First-principles data

β-AlGaO3–β-Ga0.75Al1.25O3 heterointerface, coherently strained to (010)-oriented β-AlGaO3
functional: a dielectric-dependent hybrid + spin-orbit coupling
conduction band offset E_c(β-Ga0.75Al1.25O3) − E_c(β-AlGaO3): 0.203 eV
calculated band gap of β-AlGaO3: 6.405 eV
calculated band gap of β-Ga0.75Al1.25O3: 6.672 eV

LaGa2 (P6/mmm)
functional: DFT (r2SCAN)
bare conduction-electron plasma energy E_p: 3.83 eV
minimum unscreened plasma energy over polarizations: 3.31 eV
lowest plasmon frequency: 12.99 eV
solar absorptance α_s (opaque): 51 %
luminous transmittance T_lum for a 10 nm thin film: 31 %
hyperbolic spectral bandwidth Δ(ħω): 0.00 eV

LiCaGdS3 (C2/m)
functional: DFT (r2SCAN)
density of states effective mass for electrons: 0.51 m₀
CB effective density of states at 300 K: 9.1e+18 per cm³
energy separation to the next conduction band of the same spin: 0.86 eV
effective mass of holes: 1.2 m₀
m_dh*: 3.1 m₀
hole effective density of states (Nv) at 300 K: 1.3e+20 per cm³

Sr2LaIrO6 (R-3), at 300 K
functional: DFT (r2SCAN)
lattice thermal conductivity: 1.9 W m⁻¹ K⁻¹
k_L (no isotope scattering): 1.9 W m⁻¹ K⁻¹
lattice thermal conductivity κ_L for 100 nm grains: 1.7 W m⁻¹ K⁻¹
thermal diffusivity of the lattice: 0.80 mm²/s
volumetric specific heat at constant volume: 2.36 MJ/(m³ K)
anharmonic phonon linewidth as a percentage of phonon frequency (weighted by heat capacity): 4.9

LaMgSn (P4/nmm)
functional: DFT (r2SCAN)
volume per atom: 28.5 Å^3/atom

Ba2PdNbO6 (Fm-3m)
functional: DFT (r2SCAN)
lightness in the CIE L*a*b* color space: 46
CIE 1976 a* coordinate: -5
CIELAB b* (+ yellow, − blue): -4
C*_ab: 7

B1 potassium fluoride
functional: DFT (r2SCAN)
formation energy: -2.92 eV per atom
experiment: formation enthalpy -576.27 kJ/mol (298 K)

FrBa2Ni2F9 (R3m)
functional: r2SCAN+U
valence-band hole effective mass within the ab plane: 4.3 m₀
hole eff. mass (c direction): 8.5 m₀